crystal; space group; system; functional; remark; result
omega-WB₂; -; -; r²SCAN + SOC; The undoped crystal's own electrons and holes change the coefficient by 10 μV/K or more up to 10²¹ per cm³ at 300 K, up to 10²¹ at 600 K and up to 10²¹ at 900 K, and the second set's often at heavier doping and lower temperature too. Those values, of which some even have their sign reversed, hang on the overlap, and on giving electrons and holes the same relaxation time. r2SCAN can close a real gap; "S (undoped, τ ∝ 1/DOS, 600 K) -19 μV/K; S (undoped, τ ∝ 1/DOS, 900 K) -22 μV/K"
ScGa₅Al; P4/mmm; -; r2SCAN meta-GGA; -; "shortest Ga–Al distance 2.61 Å; first-neighbor distance r(Ga–Ga) 2.77 Å; shortest Sc–Ga distance 2.89 Å"
TiSnO₂; P2/m; -; r²SCAN+U+rVV10; -; "max. atomic moment 0.22 μ_B; magnetic polarization J 0.01 T; abs(P(EF)) 23 %; min(E_non-FM) − EFM 29 meV per magnetic atom"
I-42d CuInSe2(110) on Pmc21 ScAlN2(110) [wurtzite (10-10)]; -; -; r²SCAN+rVV10 with HSE06 band edges; -; "valence-band offset (film minus the substrate) 0.99 eV; conduction-band offset (film minus the substrate) -2.48 eV"
TaRhPtCu; I-4m2; -; r2SCAN meta-GGA; -; "R(450 nm) 54 %; R(550 nm) 52 %; R(633 nm) 51 %; R(650 nm) 51 %"
SrCaSi; F-43m; -; r2SCAN meta-GGA; -; valence-band separation Ev1 − Ev2 0.00 eV
Cs2CoS2F; P-3m1; +2.25% uniaxial strain along [0001]; SOGGA11; -; computed direct band gap 0.714 eV
PtZnGe; F-43m; -; r2SCAN meta-GGA; -; formation energy per atom -0.40 eV atom⁻¹